r²SCAN run on tetragonal CsZn4P3 (P4/mmm, #123), at T = 300 K finished: single-grain lattice thermal conductivity κ_l (a axis, 100 nm grain) = 2.1 W/m·K, single-grain lattice thermal conductivity κ_l (b axis, 100 nm grain) = 2.1 W/m·K, lattice thermal conductivity κ_L of an individual 100 nm crystallite along the c axis = 0.70 W/m·K
HSE06 run on Sc3FeS6 (R-3), spins ferromagnetic (remark: doubtful) finished: computed bandgap energy = 0.64 eV